La4Pd12Cu in Im-3m by r2SCAN -> (1/ρ)(dρ/dT) at 300 K 0.34 % per K, resistivity ρ at T = 77 K 2.2 uOhm cm, 300 K resistivity of a 8 nm line along the most conductive of the three axes 33 uOhm cm, electronic mean free path λ at T = 300 K weighted by contribution to the current 27 nm, Drude scattering time τ at 300 K 34 fs, Wiedemann–Franz electronic thermal conductivity at 300 K 70 W/m·K
AlNi2Tb2 in Immm, no. 71 by r2SCAN -> (1/ρ)(dρ/dT) at 300 K 0.35 % per K, resistivity ρ at T = 77 K 5.4 uOhm cm, 300 K resistivity of a 8 nm line along the most conductive of the three axes 27 uOhm cm, electronic mean free path λ at T = 300 K weighted by contribution to the current 5.2 nm, Drude scattering time τ at 300 K 11 fs, Wiedemann–Franz electronic thermal conductivity at 300 K 25 W/m·K
Sn2Rh2Ba in I4/mmm, no. 139 by PBEsol with spin–orbit coupling -> (1/ρ)(dρ/dT) at 300 K 0.34 % per K, resistivity ρ at T = 77 K 5.7 uOhm cm, 300 K resistivity of a 8 nm line along the most conductive of the three axes 32 uOhm cm, electronic mean free path λ at T = 300 K weighted by contribution to the current 10 nm, Drude scattering time τ at 300 K 16 fs, Wiedemann–Franz electronic thermal conductivity at 300 K 27 W/m·K
LiN in Immm, no. 71 by r2SCAN -> (1/ρ)(dρ/dT) at 300 K 0.45 % per K, resistivity ρ at T = 77 K 1.4 uOhm cm, 300 K resistivity of a 8 nm line along the most conductive of the three axes 15 uOhm cm, electronic mean free path λ at T = 300 K weighted by contribution to the current 8.7 nm, Drude scattering time τ at 300 K 15 fs, Wiedemann–Franz electronic thermal conductivity at 300 K 33 W/m·K
HfTiN2 in P4/mmm by PBEsol with spin–orbit coupling -> (1/ρ)(dρ/dT) at 300 K 0.40 % per K, resistivity ρ at T = 77 K 2.2 uOhm cm, 300 K resistivity of a 8 nm line along the most conductive of the three axes 22 uOhm cm, electronic mean free path λ at T = 300 K weighted by contribution to the current 3.6 nm, Drude scattering time τ at 300 K 4.1 fs, Wiedemann–Franz electronic thermal conductivity at 300 K 39 W/m·K
Bi3Ba in Pm-3m, no. 221 by PBEsol with spin–orbit coupling -> (1/ρ)(dρ/dT) at 300 K 0.34 % per K, resistivity ρ at T = 77 K 21 uOhm cm, 300 K resistivity of a 8 nm line along the most conductive of the three axes 110 uOhm cm, electronic mean free path λ at T = 300 K weighted by contribution to the current 2.4 nm, Drude scattering time τ at 300 K 2.8 fs, Wiedemann–Franz electronic thermal conductivity at 300 K 8.6 W/m·K
Ga2Ni3Ca in P6/mmm, no. 191 by r2SCAN -> (1/ρ)(dρ/dT) at 300 K 0.36 % per K, resistivity ρ at T = 77 K 1.9 uOhm cm, 300 K resistivity of a 8 nm line along the most conductive of the three axes 8.5 uOhm cm, electronic mean free path λ at T = 300 K weighted by contribution to the current 13 nm, Drude scattering time τ at 300 K 19 fs, Wiedemann–Franz electronic thermal conductivity at 300 K 67 W/m·K
spinel Rh2CuS4 in Fd-3m, no. 227 by r2SCAN -> (1/ρ)(dρ/dT) at 300 K 0.37 % per K, resistivity ρ at T = 77 K 31 uOhm cm, 300 K resistivity of a 8 nm line along the most conductive of the three axes 230 uOhm cm, electronic mean free path λ at T = 300 K weighted by contribution to the current 1.4 nm, Drude scattering time τ at 300 K 6.6 fs, Wiedemann–Franz electronic thermal conductivity at 300 K 3.5 W/m·K
ZnRhY in Pnma, no. 62 by r2SCAN -> (1/ρ)(dρ/dT) at 300 K 0.35 % per K, resistivity ρ at T = 77 K 5.6 uOhm cm, 300 K resistivity of a 8 nm line along the most conductive of the three axes 31 uOhm cm, electronic mean free path λ at T = 300 K weighted by contribution to the current 6.1 nm, Drude scattering time τ at 300 K 11 fs, Wiedemann–Franz electronic thermal conductivity at 300 K 25 W/m·K
Zn2CuMg3Y3 in P-62m, no. 189 by r2SCAN -> (1/ρ)(dρ/dT) at 300 K 0.35 % per K, resistivity ρ at T = 77 K 8.1 uOhm cm, 300 K resistivity of a 8 nm line along the most conductive of the three axes 33 uOhm cm, electronic mean free path λ at T = 300 K weighted by contribution to the current 4.0 nm, Drude scattering time τ at 300 K 8.3 fs, Wiedemann–Franz electronic thermal conductivity at 300 K 17 W/m·K
Al3Pt2 in P-3m1, no. 164 by r2SCAN -> (1/ρ)(dρ/dT) at 300 K 0.39 % per K, resistivity ρ at T = 77 K 0.77 uOhm cm, 300 K resistivity of a 8 nm line along the most conductive of the three axes 20 uOhm cm, electronic mean free path λ at T = 300 K weighted by contribution to the current 31 nm, Drude scattering time τ at 300 K 26 fs, Wiedemann–Franz electronic thermal conductivity at 300 K 120 W/m·K
Y2PS in R-3m, no. 166 by r2SCAN -> (1/ρ)(dρ/dT) at 300 K 0.38 % per K, resistivity ρ at T = 77 K 1.9 uOhm cm, 300 K resistivity of a 8 nm line along the most conductive of the three axes 35 uOhm cm, electronic mean free path λ at T = 300 K weighted by contribution to the current 11 nm, Drude scattering time τ at 300 K 12 fs, Wiedemann–Franz electronic thermal conductivity at 300 K 49 W/m·K